{"compound": "melt-quenched amorphous 57ZnO·31.3SnO₂·11.7Ga₂O₃", "method": "r2SCAN+rVV10", "remark": "a learned potential made the glass", "vibrational entropy at 300 K [k_B per atom]": 2.56, "zero-point energy [meV/atom]": 64.1}
{"compound": "amorphous Zn49In39Al12 oxide", "method": "r2SCAN+rVV10", "remark": "a learned potential made the glass", "vibrational entropy at 300 K [k_B per atom]": 2.66, "zero-point energy [meV/atom]": 62.4}